Computed values

Q: What does r2SCAN give for RhPtCuGa intermetallic (space group F-43m, No. 216)?
A: The elastic constant (C11) is 269 GPa, the elastic constant (C12) is 190 GPa and the elastic constant (C44) is 105 GPa.

Task: estimate the r²SCAN, with faces that a learned potential relaxed and DFT didn't result for ScNi2B2C (space group I4/mmm, No. 139) (face: (0 0 1)).
Answer: formation energy of a 5 nm particle, from slabs that a learned potential relaxed and DFT didn't -0.360 eV per atom

Task: estimate the r2SCAN result for a Mn_{Mo} center in D019 MoCo3 (space group P63/mmc, No. 194) (site fraction 1/6).
Answer: substitution energy 0.21 eV

Task: estimate the r2SCAN result for Cu2CdO3 (space group Pmmn).
Answer: nearest neighbours (Cu–O) 1.90 Å and nearest neighbours (Cd–O) 2.18 Å

Q: What does r²SCAN+rVV10 give for B2 PrHg(100) on top of orthorhombic Sr2Nb2O7(010) (remark: this method failed a lab check: work of separation)?
A: The work of separation is 1.98 J/m².

Task: estimate the r2SCAN result for the protactinium zirconium nitride PaZrN3 (space group C2/m, No. 12).
Answer: energy above hull 34 meV/atom, cohesive energy 7.12 eV/atom, density 9.20 g/cm³ and formation energy with spin-orbit coupling -1.850 eV/atom

Q: What does HSE06 give for rocksaline MgWN2 (+2% biaxial strain in (0001), no Poisson relaxation)?
A: The mean distance to the nearest neighbour is 2.147 Å, the shortest distance from Mg to its first shell of neighbours is 2.178 Å and the longest distance from Mg to its first shell of neighbours is 2.178 Å.

Task: estimate the PBEsol result for RbGaSbH (space group P3m1).
Answer: electron effective mass 0.06 electron masses